| Formula | Symmetry | Theory | Result |
|---|---|---|---|
| orthorhombic CdAu₂GeSe₄ | Amm2 | MACE-MPA-0 (machine-learned potential) | conventional cell volume 439.2 Å³; number of atoms in the cell 16 |
| monoclinic NiBaN₃ | C2/m | DFT (r2SCAN) | cell volume (Z = 4) 383.6 Å³; volume per atom 19.18 Å³ |
| SrNi6PtAl6O18 | R-3 | hybrid DFT (HSE06) | conventional cell volume (hexagonal axes) 922.6 Å³; number of formula units Z 3 |
| tetragonal Pd₂Ni₃Rh | P4/mmm | DFT-PBEsol | unit-cell volume (6 atoms) 74.71 Å³ |
| K6Si2O7 | P21/c | DFT (r2SCAN) | unit cell volume (Z = 2) 509.7 Å³ |
| tetragonal Ag₂Ta₅W | P4̄m2 | DFT (r2SCAN) | unit-cell volume (Z = 1) 139.2 Å³ |
| hexagonal NbRuSrBaO₆ | P6₃/mmc | DFT (r2SCAN) | unit cell volume 528.8 Å³; number of formula units Z 4; volume per atom 13.22 Å³ |
| orthorhombic Bi₂Rh₂NbLa | Pmn2₁ | DFT (r2SCAN) | unit cell volume 284.8 Å³; number of atoms in the cell 12 |